Calculated properties

formula & symmetry & functional & mean energy of the longitudinal polar phonons [meV] \\
\hline
Ba$_4$CaS$_5$ & R$\bar{3}$m, no. 166 & r2SCAN+rVV10 and r2SCAN & 34 \\
HgCdS$_2$ & I$\bar{4}$2d, no. 122 & r2SCAN+rVV10 and r2SCAN & 26 \\